Calculated properties

## Ca2GaSbO6 in I4/m
PBEsol results
⟨ε∞⟩: 4.357
directionally averaged long-wavelength refractive index: 2.087
optical birefringence (extraordinary minus ordinary): 0.016

## rhombohedral Sr₃As₂O₈ in #166
r2SCAN results
⟨ε∞⟩: 3.154
directionally averaged long-wavelength refractive index: 1.776
optical birefringence (extraordinary minus ordinary): 0.017

## rhombohedral InAl₅N₄As₂ in #146
LDA results
⟨ε∞⟩: 7.199
directionally averaged long-wavelength refractive index: 2.683
min. optical phonon freq. at Γ (imag. as negative): 102.3 1/cm

## orthorhombic RbKAgSb in #40
r2SCAN results
⟨ε∞⟩: 6.250
directionally averaged long-wavelength refractive index: 2.500